Si₂O₄N (space group Cm, No. 8) by r2SCAN meta-GGA -> cell volume 429.5 Å³, number of atoms in the cell 28
SrCaZrTiO6 (space group F-43m) by MACE-MPA-0 (machine-learned potential) -> cell volume 529.8 Å³, number of formula units Z 4
Ir₂MgC₆ (space group Cmmm, No. 65) by DFT (PBEsol) -> cell volume 452.2 Å³, number of formula units Z 4
InNbO₄ (indium niobate) (space group P4̄m2, No. 115) by DFT (PBE) -> cell volume (6 atoms) 70.45 Å³
AlPb₂Ir₃ (space group P4/mmm, No. 123) by r2SCAN+SOC -> cell volume (Z = 1) 103.2 Å³
Ga₂InPSb₂ (space group I4̄m2, No. 119) by DFT (PBEsol) -> cell volume (Z = 2) 328.3 Å³, volume per atom 27.36 Å³
ZrHfCTe (space group P6₃mc, No. 186) by DFT (PBEsol) -> cell volume 138.7 Å³, number of formula units Z 2
MnFeSi2 (space group Immm) by r2SCAN meta-GGA -> cell volume 589.9 Å³, number of formula units Z 12
HfZrInAl (space group P4mm) by r2SCAN meta-GGA -> cell volume 81.03 Å³, number of formula units Z 1
Ga₂InP₃ (space group I4̄m2, No. 119) by MS1 -> cell volume (12 atoms) 266.8 Å³
Pd4AgAu2 (space group C2/c) by EAM (force field) -> cell volume 437.0 Å³, number of atoms in the cell 28
L12 MnPt3 (space group Pm-3m) by r2SCAN meta-GGA -> cell volume (4 atoms) 59.76 Å³
CoNi2B3 (space group Amm2) by r2SCAN meta-GGA -> cell volume 187.1 Å³, number of formula units Z 4
Nb₃CuO₈ (space group P2₁/c, No. 14) by DFT (PBE) -> cell volume (48 atoms) 572.6 Å³
SnPbCs (space group P1, No. 1) by r2SCAN meta-GGA -> cell volume (Z = 4) 562.3 Å³
Mo₂WTaN₄ (space group P3̄m1, No. 164) by r2SCAN meta-GGA -> cell volume (Z = 1) 81.52 Å³
AlLi₃K₂Se₄ (space group C222, No. 21) by DFT (PBE) -> cell volume (20 atoms) 490.6 Å³
Au₂RhY (space group I4̄m2, No. 119) by PET-MAD-S 1.6 (machine-learned potential) -> cell volume 147.8 Å³, number of formula units Z 2
GaLa₆Sb₂ (space group P6̄2m, No. 189) by SevenNet-l3i5 (machine-learned potential) -> cell volume (Z = 1) 292.9 Å³
Ag3PtSbTe4 (space group Pca21) by r2SCAN+rVV10 -> cell volume (72 atoms) 1808 Å³, volume per atom 25.11 Å³
Re3Fe3Pt2 (space group Amm2) by DFT (PBEsol) -> cell volume (Z = 2) 211.0 Å³, volume per atom 13.18 Å³
Sb₂RuFeO₆ (space group R3, No. 146) by DFT (PBEsol) -> cell volume (hexagonal axes, Z = 3) 365.6 Å³
AgLaAs (space group P6₃/mmc, No. 194) by optPBE-vdW -> cell volume (Z = 2) 146.1 Å³
InZr₃Hf₂ (space group P4/mmm, No. 123) by rVV10 -> cell volume (6 atoms) 138.9 Å³, volume per atom 23.14 Å³
Ge (germanium) by r2SCAN meta-GGA -> cell volume (8 atoms) 182.6 Å³, volume per atom 22.82 Å³
SnPd₂ (space group P6̄2m, No. 189) by MACE-MPA-0 (machine-learned potential) -> cell volume 156.2 Å³, number of atoms in the cell 9, volume per atom 17.35 Å³
La₂NTe (space group P4/nmm, No. 129) by MACE-MPA-0 (machine-learned potential) -> cell volume (Z = 2) 216.4 Å³
Hf5ZrSe3 (space group R3) by HISS -> cell volume (hexagonal axes) 565.7 Å³, number of formula units Z 3
CdZnH₂O₂F₂ (space group Pm, No. 6) by SevenNet-0 (machine-learned potential) -> cell volume (8 atoms) 85.88 Å³
Cd₂YbCa₂As₂Se₂ (space group R3̄m, No. 166) by r2SCAN meta-GGA -> cell volume (hexagonal axes) 673.4 Å³, number of atoms in the cell 27
ZnLiKO₂ (space group C2/m, No. 12) by r2SCAN meta-GGA -> cell volume (Z = 4) 254.2 Å³
Gd3Mg2Si3O11N (space group I-4) by r2SCAN meta-GGA -> cell volume 1806 Å³, number of atoms in the cell 160